[PBEsol] SrTi2HfO6 in P4/mmm: cell volume V (10 atoms) = 113.3 Å³
[r²SCAN] Sr5CaO6 in C2/m: cell volume V = 398.4 Å³, number of formula units Z = 2, volume per atom = 16.60 Å³
[vdW-DF-cx] NbTe4 in P4/mcc: cell volume V = 290.8 Å³, number of atoms in the cell = 10, volume per atom = 29.08 Å³
[HSE06] Fe4As4TeSe3 in P1, No. 1: cell volume V = 193.3 Å³, number of atoms in the cell = 12
[SevenNet-l3i5 (machine-learned potential)] CuAg5 in Cmmm, No. 65: cell volume V = 205.3 Å³, number of atoms in the cell = 12
[r2SCAN+rVV10] Bi3GaO6 in Cmc21, No. 36: cell volume V (40 atoms) = 608.4 Å³, volume per atom = 15.21 Å³
[r2SCAN+rVV10] Cs3LaEr2Se6 in C2/m, No. 12: cell volume V (24 atoms) = 784.6 Å³
[r²SCAN] HfTi3N2 in Imma, No. 74: cell volume V = 313.7 Å³, number of formula units Z = 4
[PET-MAD-S 1.6 (machine-learned potential)] Lu2Sc2AsP3 in I4/mmm, No. 139: cell volume V = 325.5 Å³, number of atoms in the cell = 16
[r2SCAN+U+rVV10] ordered TiI1.5Cl1.5 in Pm, No. 6: cell volume V (8 atoms) = 253.8 Å³
[vdW-DF2] Ga4PAs2Sb in Amm2: cell volume V = 436.4 Å³, number of formula units Z = 2, volume per atom = 27.27 Å³
[r²SCAN] B2O3 in R-3c: cell volume V (hexagonal axes, Z = 6) = 305.7 Å³